Within r2SCAN+U, orthorhombic ZnInMoO4 [#74] is found to have a CV at 50 K of 20.3 J/(mol K), a CV at 100 K of 55.3 J/(mol K), a CV at 200 K of 109.2 J/(mol K), a CV at 298 K of 137.2 J/(mol K), a CV at 600 K of 163.8 J/(mol K) and a CV at 1000 K of 170.8 J/(mol K).
Bi2In2Te5 [P-3m1] was studied in r2SCAN+rVV10, where its CV at 50 K equals 144.0 J/(mol K), its CV at 100 K equals 197.1 J/(mol K), its CV at 200 K equals 216.9 J/(mol K), its CV at 298 K equals 221.4 J/(mol K), its CV at 600 K equals 223.2 J/(mol K) and its CV at 1000 K equals 224.1 J/(mol K).
Ba3Bi2RuO9 [P-1] was studied in r²SCAN, where its CV at 50 K equals 99 J/(mol K), its CV at 100 K equals 190 J/(mol K), its CV at 200 K equals 285 J/(mol K), its CV at 298 K equals 326 J/(mol K), its CV at 600 K equals 360 J/(mol K) and its CV at 1000 K equals 369 J/(mol K).
Bi2GeO5 [Cm] was studied in r²SCAN, where its CV at 50 K equals 43.2 J/(mol K), its CV at 100 K equals 79.2 J/(mol K), its CV at 200 K equals 129.6 J/(mol K), its CV at 298 K equals 157.6 J/(mol K), its CV at 600 K equals 186.4 J/(mol K) and its CV at 1000 K equals 194.4 J/(mol K).
Within r²SCAN, rhombohedral AgHg3SbO6 [#167] is found to have a CV at 50 K of 85 J/(mol K), a CV at 100 K of 132 J/(mol K), a CV at 200 K of 191 J/(mol K), a CV at 298 K of 224 J/(mol K), a CV at 600 K of 260 J/(mol K) and a CV at 1000 K of 268 J/(mol K).
Within r²SCAN, orthorhombic SrGaO(BO3) [#56] is found to have a CV at 50 K of 24.5 J/(mol K), a CV at 100 K of 57.4 J/(mol K), a CV at 200 K of 95.9 J/(mol K), a CV at 298 K of 119.0 J/(mol K), a CV at 600 K of 152.6 J/(mol K) and a CV at 1000 K of 165.2 J/(mol K).
AgAuS4 [P2/c] was studied in r²SCAN, where its CV at 50 K equals 46.8 J/(mol K), its CV at 100 K equals 84.0 J/(mol K), its CV at 200 K equals 121.2 J/(mol K), its CV at 298 K equals 135.0 J/(mol K), its CV at 600 K equals 145.8 J/(mol K) and its CV at 1000 K equals 148.2 J/(mol K).
monoclinic chromium antimony triselenide (CrSbSe3) [#11] was studied in r2SCAN+rVV10, where its CV at 50 K equals 43.0 J/(mol K), its CV at 100 K equals 85.5 J/(mol K), its CV at 200 K equals 112.0 J/(mol K), its CV at 298 K equals 119.0 J/(mol K), its CV at 600 K equals 123.0 J/(mol K) and its CV at 1000 K equals 124.0 J/(mol K).
Within r2SCAN+U, rhombohedral NiMnF6 [#148] is found to have a CV at 50 K of 21.6 J/(mol K), a CV at 100 K of 67.2 J/(mol K), a CV at 200 K of 128.8 J/(mol K), a CV at 298 K of 159.2 J/(mol K), a CV at 600 K of 187.2 J/(mol K) and a CV at 1000 K of 195.2 J/(mol K).
hexagonal CrW3S8 [#187] was studied in r2SCAN+rVV10, where its CV at 50 K equals 37 J/(mol K), its CV at 100 K equals 106 J/(mol K), its CV at 200 K equals 210 J/(mol K), its CV at 298 K equals 253 J/(mol K), its CV at 600 K equals 287 J/(mol K) and its CV at 1000 K equals 295 J/(mol K).
rhombohedral ZnNi3O7 [#148] was studied in r2SCAN+U, where its CV at 50 K equals 16 J/(mol K), its CV at 100 K equals 52 J/(mol K), its CV at 200 K equals 130 J/(mol K), its CV at 298 K equals 185 J/(mol K), its CV at 600 K equals 246 J/(mol K) and its CV at 1000 K equals 264 J/(mol K).
orthorhombic Rb2MoO3(SeO3) [#62] was studied in r²SCAN, where its CV at 50 K equals 68 J/(mol K), its CV at 100 K equals 117 J/(mol K), its CV at 200 K equals 168 J/(mol K), its CV at 298 K equals 196 J/(mol K), its CV at 600 K equals 231 J/(mol K) and its CV at 1000 K equals 242 J/(mol K).
Within r²SCAN, Nd(ClO4)3 [P63/m] is found to have a CV at 50 K of 69 J/(mol K), a CV at 100 K of 134 J/(mol K), a CV at 200 K of 203 J/(mol K), a CV at 298 K of 254 J/(mol K), a CV at 600 K of 339 J/(mol K) and a CV at 1000 K of 374 J/(mol K).
Within r²SCAN, Heusler Ni2MnSn [#225] is found to have a CV at 50 K of 29.6 J/(mol K), a CV at 100 K of 66.0 J/(mol K), a CV at 200 K of 89.2 J/(mol K), a CV at 298 K of 94.8 J/(mol K), a CV at 600 K of 98.4 J/(mol K) and a CV at 1000 K of 99.2 J/(mol K).
Within r2SCAN+rVV10, Ge2S5 [P-1] is found to have a CV at 50 K of 42.0 J/(mol K), a CV at 100 K of 84.0 J/(mol K), a CV at 200 K of 133.0 J/(mol K), a CV at 298 K of 152.6 J/(mol K), a CV at 600 K of 168.7 J/(mol K) and a CV at 1000 K of 172.2 J/(mol K).
Within r²SCAN, orthorhombic barium cuprate (BaCuO2) [#63] is found to have a CV at 50 K of 22.8 J/(mol K), a CV at 100 K of 46.0 J/(mol K), a CV at 200 K of 74.0 J/(mol K), a CV at 298 K of 86.0 J/(mol K), a CV at 600 K of 96.0 J/(mol K) and a CV at 1000 K of 98.4 J/(mol K).
Within r²SCAN, rhombohedral CuMnTeS [#160] is found to have a CV at 50 K of 35.6 J/(mol K), a CV at 100 K of 64.8 J/(mol K), a CV at 200 K of 87.2 J/(mol K), a CV at 298 K of 93.6 J/(mol K), a CV at 600 K of 98.0 J/(mol K) and a CV at 1000 K of 99.2 J/(mol K).
BaSF [C2/m] was studied in r²SCAN, where its CV at 50 K equals 22.8 J/(mol K), its CV at 100 K equals 47.1 J/(mol K), its CV at 200 K equals 64.5 J/(mol K), its CV at 298 K equals 69.6 J/(mol K), its CV at 600 K equals 73.5 J/(mol K) and its CV at 1000 K equals 74.4 J/(mol K).
tetragonal Sr2CrO3Br [#129] was studied in r2SCAN+U+rVV10, where its CV at 50 K equals 33.6 J/(mol K), its CV at 100 K equals 79.8 J/(mol K), its CV at 200 K equals 127.4 J/(mol K), its CV at 298 K equals 147.7 J/(mol K), its CV at 600 K equals 166.6 J/(mol K) and its CV at 1000 K equals 171.5 J/(mol K).
Within r2SCAN+U, monoclinic bismuth chromite (BiCrO3) is found to have a CV at 50 K of 19.0 J/(mol K), a CV at 100 K of 42.0 J/(mol K), a CV at 200 K of 79.5 J/(mol K), a CV at 298 K of 98.5 J/(mol K), a CV at 600 K of 117.0 J/(mol K) and a CV at 1000 K of 122.0 J/(mol K).
Within r²SCAN, monoclinic Mn4RhS8 [#12] is found to have a CV at 50 K of 51 J/(mol K), a CV at 100 K of 150 J/(mol K), a CV at 200 K of 256 J/(mol K), a CV at 298 K of 290 J/(mol K), a CV at 600 K of 315 J/(mol K) and a CV at 1000 K of 321 J/(mol K).
ZrCr2 [Cmcm] was studied in r²SCAN, where its CV at 50 K equals 17.1 J/(mol K), its CV at 100 K equals 45.9 J/(mol K), its CV at 200 K equals 65.4 J/(mol K), its CV at 298 K equals 70.2 J/(mol K), its CV at 600 K equals 73.8 J/(mol K) and its CV at 1000 K equals 74.4 J/(mol K).
Sc2Ni [Fd-3m] was studied in r²SCAN, where its CV at 50 K equals 21.3 J/(mol K), its CV at 100 K equals 47.4 J/(mol K), its CV at 200 K equals 65.7 J/(mol K), its CV at 298 K equals 70.5 J/(mol K), its CV at 600 K equals 73.8 J/(mol K) and its CV at 1000 K equals 74.4 J/(mol K).
BaZn2P2 [I4/mmm] was studied in r²SCAN, where its CV at 50 K equals 43.0 J/(mol K), its CV at 100 K equals 80.0 J/(mol K), its CV at 200 K equals 109.0 J/(mol K), its CV at 298 K equals 117.0 J/(mol K), its CV at 600 K equals 122.5 J/(mol K) and its CV at 1000 K equals 124.0 J/(mol K).
monoclinic Zn2VO3(PO4) [#8] was studied in r²SCAN, where its CV at 50 K equals 36 J/(mol K), its CV at 100 K equals 87 J/(mol K), its CV at 200 K equals 154 J/(mol K), its CV at 298 K equals 194 J/(mol K), its CV at 600 K equals 244 J/(mol K) and its CV at 1000 K equals 262 J/(mol K).
Within r²SCAN, orthorhombic BaB5O7F3 [#36] is found to have a CV at 50 K of 42 J/(mol K), a CV at 100 K of 90 J/(mol K), a CV at 200 K of 163 J/(mol K), a CV at 298 K of 222 J/(mol K), a CV at 600 K of 323 J/(mol K) and a CV at 1000 K of 366 J/(mol K).
Within r2SCAN+U+rVV10, tetragonal Cs3MnCl5 [#140] is found to have a CV at 50 K of 127.8 J/(mol K), a CV at 100 K of 179.1 J/(mol K), a CV at 200 K of 208.8 J/(mol K), a CV at 298 K of 216.9 J/(mol K), a CV at 600 K of 222.3 J/(mol K) and a CV at 1000 K of 224.1 J/(mol K).
Li4TaN3 [Ibca] was studied in r²SCAN, where its CV at 50 K equals 12.0 J/(mol K), its CV at 100 K equals 39.2 J/(mol K), its CV at 200 K equals 102.4 J/(mol K), its CV at 298 K equals 140.8 J/(mol K), its CV at 600 K equals 180.8 J/(mol K) and its CV at 1000 K equals 192.0 J/(mol K).
Within r²SCAN, tetragonal K2Na(NH2)3 [#84] is found to have a CV at 50 K of 48 J/(mol K), a CV at 100 K of 106 J/(mol K), a CV at 200 K of 167 J/(mol K), a CV at 298 K of 194 J/(mol K), a CV at 600 K of 226 J/(mol K) and a CV at 1000 K of 247 J/(mol K).
Within r2SCAN+rVV10, tetragonal LaPS4 [#142] is found to have a CV at 50 K of 34.8 J/(mol K), a CV at 100 K of 73.8 J/(mol K), a CV at 200 K of 112.2 J/(mol K), a CV at 298 K of 129.0 J/(mol K), a CV at 600 K of 143.4 J/(mol K) and a CV at 1000 K of 147.6 J/(mol K).
Within r²SCAN, hexagonal SrGaGe [#194] is found to have a CV at 50 K of 30.3 J/(mol K), a CV at 100 K of 55.2 J/(mol K), a CV at 200 K of 68.7 J/(mol K), a CV at 298 K of 72.0 J/(mol K), a CV at 600 K of 74.1 J/(mol K) and a CV at 1000 K of 74.7 J/(mol K).
Ag2HgSiSe2S2 [C2] was studied in r²SCAN, where its CV at 50 K equals 82.4 J/(mol K), its CV at 100 K equals 129.6 J/(mol K), its CV at 200 K equals 169.6 J/(mol K), its CV at 298 K equals 184.0 J/(mol K), its CV at 600 K equals 195.2 J/(mol K) and its CV at 1000 K equals 197.6 J/(mol K).